r2SCAN+rVV10 run on Na3LaU2Se6 (C2/m) finished: average atomic basin volume of sodium from Bader analysis = 9.7 Å³, average atomic basin volume of lanthanum from Bader analysis = 22.0 Å³, average atomic basin volume of uranium from Bader analysis = 22.6 Å³, average atomic basin volume of selenium from Bader analysis = 38.1 Å³
r²SCAN run on LaIrAl₂ (R3̄m) finished: average atomic basin volume of lanthanum from Bader analysis = 24.6 Å³, average atomic basin volume of iridium from Bader analysis = 39.2 Å³, average atomic basin volume of aluminum from Bader analysis = 11.1 Å³
r²SCAN run on NaLi₂US₄ (I4̄m2) finished: average atomic basin volume of sodium from Bader analysis = 8.2 Å³, average atomic basin volume of lithium from Bader analysis = 4.0 Å³, average atomic basin volume of uranium from Bader analysis = 18.5 Å³, average atomic basin volume of sulfur from Bader analysis = 31.3 Å³
r²SCAN run on FeRh₂Pd (P4/mmm) finished: average atomic basin volume of iron from Bader analysis = 9.8 Å³, average atomic basin volume of rhodium from Bader analysis = 15.2 Å³, average atomic basin volume of palladium from Bader analysis = 14.8 Å³
r²SCAN run on Y₆C₃SeS₂ (C2/m) finished: average atomic basin volume of yttrium from Bader analysis = 14.4 Å³, average atomic basin volume of carbon from Bader analysis = 21.2 Å³, average atomic basin volume of selenium from Bader analysis = 29.1 Å³, average atomic basin volume of sulfur from Bader analysis = 27.1 Å³
r²SCAN run on Ba3In(BO3)3 (R-3) finished: average atomic basin volume of barium from Bader analysis = 23.3 Å³, average atomic basin volume of indium from Bader analysis = 11.6 Å³, average atomic basin volume of boron from Bader analysis = 1.6 Å³, average atomic basin volume of oxygen from Bader analysis = 15.1 Å³
r2SCAN+rVV10 run on Ag2Mg3I8 (C2/m) finished: average atomic basin volume of silver from Bader analysis = 23.4 Å³, average atomic basin volume of magnesium from Bader analysis = 6.7 Å³, average atomic basin volume of iodine from Bader analysis = 46.4 Å³
r²SCAN run on Ti3FeNi2 (P4/mmm) finished: average atomic basin volume of titanium from Bader analysis = 10.1 Å³, average atomic basin volume of iron from Bader analysis = 16.0 Å³, average atomic basin volume of nickel from Bader analysis = 16.8 Å³
r²SCAN run on MoCo₃Al₂ (P4/mmm) finished: average atomic basin volume of molybdenum from Bader analysis = 14.1 Å³, average atomic basin volume of cobalt from Bader analysis = 15.9 Å³, average atomic basin volume of aluminum from Bader analysis = 5.2 Å³
r²SCAN run on PrYbS₃ (Cmcm) finished: average atomic basin volume of praseodymium from Bader analysis = 19.5 Å³, average atomic basin volume of ytterbium from Bader analysis = 14.3 Å³, average atomic basin volume of sulfur from Bader analysis = 28.1 Å³
r2SCAN+rVV10 run on ZnGaAlTe₃Se (P1) finished: average atomic basin volume of zinc from Bader analysis = 16.4 Å³, average atomic basin volume of gallium from Bader analysis = 17.1 Å³, average atomic basin volume of aluminum from Bader analysis = 7.9 Å³, average atomic basin volume of tellurium from Bader analysis = 41.4 Å³, average atomic basin volume of selenium from Bader analysis = 34.9 Å³
r²SCAN run on Heusler Ru₂FeSn finished: average atomic basin volume of ruthenium from Bader analysis = 16.9 Å³, average atomic basin volume of iron from Bader analysis = 10.7 Å³, average atomic basin volume of tin from Bader analysis = 14.7 Å³
r²SCAN run on Na₃GaNp₃S₈ (R3̄m) finished: average atomic basin volume of sodium from Bader analysis = 9.5 Å³, average atomic basin volume of gallium from Bader analysis = 11.3 Å³, average atomic basin volume of neptunium from Bader analysis = 20.5 Å³, average atomic basin volume of sulfur from Bader analysis = 32.2 Å³
r²SCAN run on Sc6Ge2SiSe3 (C2/m) finished: average atomic basin volume of scandium from Bader analysis = 11.5 Å³, average atomic basin volume of germanium from Bader analysis = 30.4 Å³, average atomic basin volume of silicon from Bader analysis = 30.3 Å³, average atomic basin volume of selenium from Bader analysis = 30.0 Å³
r²SCAN run on Ag₂Au₄Sn (Cmmm) finished: average atomic basin volume of silver from Bader analysis = 15.9 Å³, average atomic basin volume of gold from Bader analysis = 22.3 Å³, average atomic basin volume of tin from Bader analysis = 18.9 Å³
r²SCAN run on BaAg2GeF8 (P2/m) finished: average atomic basin volume of silver from Bader analysis = 20.8 Å³, average atomic basin volume of barium from Bader analysis = 24.8 Å³, average atomic basin volume of germanium from Bader analysis = 5.5 Å³, average atomic basin volume of fluorine from Bader analysis = 13.9 Å³